CaBiO<sub>3</sub> [R3] by AMSET without the carriers' screening of phonons (r²SCAN's bands fitted to HSE06's, with spin-orbit coupling) -> mobility of electrons at 900 K by AMSET 0.0 cm²/(V s), peak power factor with electrons at 900 K by AMSET 0.4 μW/(cm K²), Seebeck coefficient with 10¹⁹ electrons per cm³ at 900 K by AMSET -561 μV/K, peak figure of merit with electrons at 900 K for an assumed lattice 0.04, mobility of electrons at 900 K by AMSET along the second-best axis 0.0 cm²/(V s), rate at which polar phonons scatter electrons in the pure crystal at 900 K 1704.1 per ps
La(CN2)Cl [P21/m] by AMSET without the carriers' screening of phonons (r²SCAN's bands fitted to HSE06's, with spin-orbit coupling) -> mobility of electrons at 900 K by AMSET 1 cm²/(V s), peak power factor with electrons at 900 K by AMSET 3.4 μW/(cm K²), Seebeck coefficient with 10¹⁹ electrons per cm³ at 900 K by AMSET -512 μV/K, peak figure of merit with electrons at 900 K for an assumed lattice 0.27, mobility of electrons at 900 K by AMSET along the second-best axis 1 cm²/(V s), rate at which polar phonons scatter electrons in the pure crystal at 900 K 940.8 per ps